First-principles data

Formula	Symmetry	Theory	Mean atomic volume [Å³/atom]
lanthanum tin bismuth telluride (La6SnBi2Te3)	No. 12	r2SCAN+rVV10	35.1